Computed values

At the r2SCAN+U level, LiCrTiO4 (space group P-4m2) shows a ρ_calc of 3.92 g cm⁻³ and an energy above the convex hull of competing phases of 8 meV/atom. According to r2SCAN, orthorhombic NiGe (NM calculation) has a ρ_calc of 8.21 g cm⁻³, a cohesive energy of 4.53 eV atom⁻¹ and a density of states at the Fermi level of 0.28 per eV per atom. At the PBEsol level, CsPd5PbS2 (space group P4/mmm) shows a ρ_calc of 8.82 g cm⁻³ and a density of states at the Fermi level of 0.54 per eV per atom. According to r2SCAN, K2Mg3Sn3O10 (space group C2/m) (NM calculation) has a ρ_calc of 4.22 g cm⁻³ and a cohesive energy of 4.64 eV atom⁻¹. At the r2SCAN level, Be4BN (space group P4/mmm) shows a ρ_calc of 2.36 g cm⁻³, a cohesive energy of 4.69 eV atom⁻¹ and a density of states at the Fermi level of 0.02 per eV per atom. According to r2SCAN, CaPtBe (space group P63/mmc) has a ρ_calc of 7.21 g cm⁻³, an energy above the convex hull of competing phases of 43 meV/atom, a cohesive energy of 4.60 eV atom⁻¹ and a density of states at the Fermi level of 0.34 per eV per atom. At the r2SCAN level, CuFe3O6 (space group R3) shows a ρ_calc of 5.54 g cm⁻³, an energy above the convex hull of competing phases of 15 meV/atom and a cohesive energy of 4.90 eV atom⁻¹. At the r2SCAN level, W6OsBe (space group Pm-3) shows a ρ_calc of 17.95 g cm⁻³, a cohesive energy of 7.33 eV atom⁻¹ and a density of states at the Fermi level of 0.71 per eV per atom. At the r2SCAN level, TlGa2F7 (space group I4/mmm) shows a ρ_calc of 6.42 g cm⁻³, an energy above the convex hull of competing phases of 211 meV/atom and a cohesive energy of 3.89 eV atom⁻¹. In the lab, NaCrS2 (R-3m) shows a density of 3.3 g/cm³ (caswellsilverite, calculated from cell, X-ray). At the r2SCAN+rVV10 level, O3-type NaCrS2 (space group R-3m) shows a ρ_calc of 3.28 g cm⁻³ and a cohesive energy of 4.04 eV atom⁻¹. At the PBE level, ErPtSi (space group P-62m) shows a ρ_calc of 11.98 g cm⁻³, an energy above the convex hull of competing phases of 99 meV/atom and a density of states at the Fermi level of 0.41 per eV per atom. At the r2SCAN+rVV10 level, TlAlSi2As4 (space group Ima2) shows a ρ_calc of 4.43 g cm⁻³, an energy above the convex hull of competing phases of 149 meV/atom and a cohesive energy of 3.57 eV atom⁻¹. According to r2SCAN, Sr2FeO2(BO3) (space group Pnma) has a ρ_calc of 4.94 g cm⁻³, an energy above the convex hull of competing phases of 57 meV/atom and a cohesive energy of 5.86 eV atom⁻¹. At the r2SCAN level, Ta2VN3 (space group P-62m) shows a ρ_calc of 11.64 g cm⁻³, a cohesive energy of 7.14 eV atom⁻¹ and a density of states at the Fermi level of 0.183 per eV per atom. At the r2SCAN level, ZrTiNi3Pt3 (space group P63/mmc) shows a ρ_calc of 13.22 g cm⁻³, an energy above the convex hull of competing phases of 84 meV/atom, a cohesive energy of 5.88 eV atom⁻¹ and a density of states at the Fermi level of 0.21 per eV per atom. At the PBE level, Mn2Os (space group Fd-3m) shows a ρ_calc of 14.01 g cm⁻³, an energy above the convex hull of competing phases of 59 meV/atom, a cohesive energy of 5.36 eV atom⁻¹ and a density of states at the Fermi level of 1.13 per eV per atom. According to rev-vdW-DF2, Cs2Ta3O5Cl7 (space group Amm2) (no spin) has a ρ_calc of 4.69 g cm⁻³. At the rev-vdW-DF2 level, BaTe2 (space group I4/mcm) shows a ρ_calc of 5.67 g cm⁻³. At the r2SCAN+rVV10 level, CaSiI4 (space group P21/m) shows a ρ_calc of 4.29 g cm⁻³, an energy above the convex hull of competing phases of 164 meV/atom and a cohesive energy of 3.08 eV atom⁻¹. According to r2SCAN+rVV10, CaNi4As2 (space group P42/mnm) has a ρ_calc of 7.31 g cm⁻³, a cohesive energy of 4.54 eV atom⁻¹ and a density of states at the Fermi level of 0.69 per eV per atom. At the r2SCAN level, Zr4Re3 (space group P6/mmm) shows a ρ_calc of 11.44 g cm⁻³, a cohesive energy of 6.78 eV atom⁻¹ and a density of states at the Fermi level of 0.74 per eV per atom. At the r2SCAN level, SrCeV2O8 (space group I-4m2) shows a ρ_calc of 4.39 g cm⁻³, an energy above the convex hull of competing phases of -24 meV/atom and a cohesive energy of 6.23 eV atom⁻¹. According to r2SCAN, KCu3RuSe4 (space group P2) has a ρ_calc of 4.90 g cm⁻³, an energy above the convex hull of competing phases of 167 meV/atom, a cohesive energy of 3.58 eV atom⁻¹ and a density of states at the Fermi level of 0.29 per eV per atom. At the r2SCAN level, RhIrO4 (space group P21/c) shows a ρ_calc of 9.47 g cm⁻³, a cohesive energy of 4.96 eV atom⁻¹ and a density of states at the Fermi level of 0.528 per eV per atom.